Simulation summary

With PBEsol, we obtain for ZnMg3S3Te (space group R3m) (with the lattice vectors of Cd3ZnS3Te) a calculated energy band gap of 1.65 eV.